{"formula": "tetragonal ordered TaW0.2Mo0.8", "sg": "#123", "xc": "PBEsol", "V/N [Å³/atom]": 16.4}
{"formula": "orthorhombic Bi2I4O13", "sg": "#19", "xc": "r²SCAN, corrected for spin-orbit coupling", "formation energy per atom [eV/atom]": -0.54}
{"formula": "tetragonal magnesium fluoride", "case": "interstitial Cu atom (Cu_i), growth conditions giving the lowest defect formation energy", "xc": "r²SCAN with HSE06 band edges", "defect formation energy with EF halfway between the VBM and CBM [eV]": 3.29}
{"formula": "W3MoCrN5", "sg": "P3m1", "case": "Ta substituting for Mo, 1 in 4", "xc": "r²SCAN", "substitution energy E_sub [eV]": -1.82}
{"formula": "cubic Cu3WTe4", "sg": "#215", "xc": "r²SCAN+rVV10", "minimum Cu–Te interatomic distance [Å]": 2.56, "minimum W–Te interatomic distance [Å]": 2.63}
{"formula": "CoPt3", "sg": "Pm-3m", "case": "+2.4% shear strain between [110] and [001]", "xc": "r²SCAN", "computed band-gap energy [eV]": 0.00}
{"formula": "amorphous Si0.9Be0.1O1.9/GaN stack", "xc": "r²SCAN", "remark": "a learned potential made the glass", "insulator density [g/cm^3]": 2.239, "optical dielectric constant of the insulator": 2.160}
{"formula": "ScCuSn", "sg": "P63mc", "xc": "HSE06", "remark": "doubtful: it includes the strain energy of another functional's geometry", "formation energy per atom [eV/atom]": -0.63}